Computed values

With HSE06, we obtain for ordered Zr0.5Ti1.5CoNiGe2 in Pm (at p = 1.5 GPa) a N(E) within ~0.4 eV of EF of 0.441 states/eV per atom.
With LDA, we obtain for Ir6Zn3Al2Ga in Immm (+1.2% shear strain between [001] and [010]) a N(E) within ~0.4 eV of EF of 0.317 states/eV per atom.
Calculations on a neutral native Sn interstitial (Sn_{i}) in Sn3AlZr5 in P63/mcm (supercell size: 36 atoms) with r²SCAN+rVV10 yield a N(E) within ~0.4 eV of EF of 0.552 states/eV per atom.
With revTPSS, we obtain for Lu4Sb2BiAs in R-3m (1/1 SL) a N(E) within ~0.4 eV of EF of 0.177 states/eV per atom.
With r²SCAN, we obtain for Au3PdScHf in Imm2 a N(E) within ~0.4 eV of EF of 0.319 states/eV per atom, a largest normal-mode wavenumber at the simulation cell's Brillouin-zone center of 231.2 cm-1 and a Sc2PdAu3–Hf2PdAu3 mixing energy (P4mm endmembers as reference) of -20.00 meV/atom.
Calculations on ordered Hf0.5Ti0.5V2MoN2 in Pmm2 (1/1 SL) with LDA yield a N(E) within ~0.4 eV of EF of 0.659 states/eV per atom.
Calculations on WSi3C4 in Fmm2 with PBEsol yield a N(E) within ~0.4 eV of EF of 0.499 states/eV per atom.
Calculations on ordered HfSSe0.25Te0.75 in P3m1 with HSE06+D3(BJ) yield a N(E) within ~0.4 eV of EF of 0.181 states/eV per atom.